Q: What does PET-MAD-S 1.6+D3(BJ) (machine-learned potential) give for ordered BeBr$_{1.5}$I$_{0.5}$ in Cm, #8?
A: The cell volume V is 346.2 Å³ and the number of atoms in the cell is 12.

Task: estimate the HSE06+D3(BJ) result for I6 Na2 Pd1 in #148.
Answer: cell volume V (hexagonal axes, Z = 3) 866.8 Å³

Task: estimate the GGA-PBEsol result for MgCdSi$_{2}$SbAs$_{3}$ in P1, #1.
Answer: cell volume V 199.3 Å³ and number of atoms in the cell 8

Q: What does DFT-LDA give for TaBiI in P3m1?
A: The cell volume V is 78.32 Å³ and the number of formula units Z is 1.

Task: estimate the WC result for LiO in P-6m2, #187.
Answer: cell volume V 33.68 Å³ and number of atoms in the cell 4

Q: What does r²SCAN give for ScIn(AsO4)2 in I-4m2?
A: The cell volume V is 283.2 Å³ and the number of atoms in the cell is 24.

Q: What does MACE-MPA-0 (machine-learned potential) give for ScNbGa$_{2}$ in Pmmm, #47?
A: The cell volume V is 69.28 Å³ and the number of formula units Z is 1.

Task: estimate the r²SCAN result for Cu$_{2}$ZnGe$_{5}$P$_{8}$ in P-4, #81.
Answer: cell volume V 309.1 Å³ and number of formula units Z 1